We ran r²SCAN on Cu$_{2}$BaO$_{3}$ [Cmmm] and found that its density at 300 K is 5.72 g/cm³, its static bulk modulus is 85 GPa, its bulk modulus at 0 K is 83 GPa, its bulk modulus at 300 K is 81 GPa, its heat capacity at constant pressure at 300 K is 128.4 J/(mol K) and its specific heat at 300 K is 0.411 J/(g K).
When tetratin triphosphide (Sn4P3) [R$\bar{3}$m] is calculated with r²SCAN, the density at 300 K is 5.68 g/cm³, the static bulk modulus is 53 GPa, the bulk modulus at 0 K is 52 GPa, the bulk modulus at 300 K is 49 GPa, the heat capacity at constant pressure at 300 K is 172.2 J/(mol K) and the specific heat at 300 K is 0.303 J/(g K). Measurements on it find a density of 5.87 g/cm³ (As3Sn4 type, X-ray diffraction).
We ran r²SCAN on NaMgBO3 [C2/c] and found that its density at 300 K is 2.91 g/cm³, its static bulk modulus is 94 GPa, its bulk modulus at 0 K is 89 GPa, its bulk modulus at 300 K is 85 GPa, its heat capacity at constant pressure at 300 K is 104.4 J/(mol K) and its specific heat at 300 K is 0.986 J/(g K).
When Cu$_{2}$BaO$_{2}$ [I4$_{1}$/amd] is calculated with r²SCAN, the density at 300 K is 5.91 g/cm³, the static bulk modulus is 73 GPa, the bulk modulus at 0 K is 71 GPa, the bulk modulus at 300 K is 70 GPa, the heat capacity at constant pressure at 300 K is 108.0 J/(mol K) and the specific heat at 300 K is 0.365 J/(g K).
We ran r²SCAN on BaLa2O4 [Pnma] and found that its density at 300 K is 6.26 g/cm³, its static bulk modulus is 82 GPa, its bulk modulus at 0 K is 83 GPa, its bulk modulus at 300 K is 83 GPa, its heat capacity at constant pressure at 300 K is 158.2 J/(mol K) and its specific heat at 300 K is 0.331 J/(g K).